Simulation summary

[r²SCAN] cristobalite-type boron arsenate in I-4: D_calc = 3.63 g/cm^3, E_compound − E_competing phases = -60 meV/atom, cohesive energy = 5.23 eV per atom; vs lab value: density 3.642 g/cm³ (tetragonal, calculated from X-ray cell)
[HSE] TcKH2F8 in P-1: computed band gap = 2.37 eV
[HSE] LaCaO2I in P2_1/m: computed minimum vertical gap between the valence and conduction bands = 5.06 eV, bandgap calculated with spin–orbit coupling (SOC) = 4.81 eV, computed minimum direct band gap with spin-orbit coupling = 4.81 eV
[r2SCAN+rVV10] Y2C(0001)/1T'-MoTe2(001) stack: separation work = 2.29 J/m^2, minimum interfacial distance = 3.00 Å, contact potential difference Φ(Y2C) − Φ(MoTe2) = -0.713 eV
[r2SCAN shifted to the HSE06 gap] Sc2Ba3Ge4O14 in C2: lowest photon energy with direct absorption coefficient α_dir ≥ 1 μm⁻¹ = 5.08 eV, computed absorption onset energy minus bandgap = 0.39 eV, lowest photon energy with direct absorption coefficient α_dir ≥ 10 μm⁻¹ = 6.39 eV, direct absorption coefficient at 589 nm = 0.00 per μm, ideal solar conversion efficiency of a 0.5 micron thick PV cell without phonon-assisted absorption = 0.0 %
[r2SCAN+rVV10 shifted to the HSE06 gap] C13H14N2O2 in P-1: computed absorption onset energy minus bandgap = 0.07 eV, lowest photon energy with direct absorption coefficient α_dir ≥ 10 μm⁻¹ = 2.66 eV, direct absorption coefficient at 589 nm = 0.00 per μm, ideal solar conversion efficiency of a 0.5 micron thick PV cell without phonon-assisted absorption = 10.5 %
[r²SCAN] In2CoY6 in Fm-3m: imaginary part of the interband dielectric function at 0.5 eV = 40, imaginary part of the interband dielectric function at 0.75 eV = 40, imaginary part of the interband dielectric function at 1 eV = 35, imaginary part of the interband dielectric function at 1.25 eV = 26, imaginary part of the interband dielectric function at 1.5 eV = 20, imaginary part of the interband dielectric function at 2 eV = 19
[the RPA on formation and cohesion (on r2SCAN's orbitals)] arsenic pentasulfide in Fdd2: E_coh (RPA) = 2.86 eV per atom, RPA-calculated E_form = -0.10 eV per atom; vs lab value: As2S5 (amorphous): formation enthalpy -34.76 kcal/mol (298 K)
[r2SCAN+rVV10] NiTiC12F6 in P-3: V/N = 10.0 Å^3/atom
[HSE] ZnIr6Fe2 in P4_2/mnm: computed band gap = 0.00 eV
[GGA-PBEsol] Ga2Pd2HfLa in P-3m1: min. optical phonon freq. at Γ (imag. as negative) = 75.02 1/cm, ab-plane electron-phonon resistivity at 300 K = 68.96 μΩ-cm, ρph(300 K) along c = 108.0 μΩ-cm, e-ph coupling constant = 0.926, conduction-electron mean free path at 300 K = 2.195 nm
[r²SCAN] CdO in Pm-3n: electron occupation of the 4d subshell per cadmium atom = 9.9, centre of gravity of the occupied Cd 4d states with respect to the top of the valence band = -6.47 eV, electron occupation of the 2p subshell per oxygen atom = 5.3, centre of gravity of the occupied O 2p states with respect to the top of the valence band = -1.85 eV
[r²SCAN] Y2CaO4 in Pnma, at 300 kelvin: phononic part of the thermal conductivity for heat flow along the crystallographic a axis = 2.1 W m-1 K-1, κph ∥ b = 4.7 W m-1 K-1, lattice thermal conductivity along the c axis = 2.1 W m-1 K-1
[HSE] ceria (CeO2) in Fm-3m, Sc on Ce's site (remark: the host may rearrange around Sc_Ce(+2); shallow levels aren't counted): max. stable charge state = 2 e
[r²SCAN] Mg2PSe in R3m: hull distance = 93 meV/atom, cohesive energy = 3.34 eV per atom, D_calc = 3.35 g/cm^3
[r²SCAN] Cu4Sr3Ge4 in Immm: Sr 4d PDOS at EF (states/eV/Sr atom) = 0.38, Cu 3d PDOS at EF (states/eV/Cu atom) = 0.14, Ge 4s PDOS at EF (states/eV/Ge atom) = 0.023, Ge 4p PDOS at EF (states/eV/Ge atom) = 0.58